Calculated properties

crystal  space group  case  functional  result
Ir1 Pt2 Sb6  P-31m  -  DFT-r2SCAN  ε′(633 nm) 21; Im(ε) at 633 nm 32
γs-lithium iron silicate  -  at 600 kelvin  r2SCAN+U  median mean free path Λ of thermal energy carriers 28 nm; median phonon group velocity (heat-carrying modes) 3.4 km s⁻¹; κ-weighted median phonon relaxation time 6.7 ps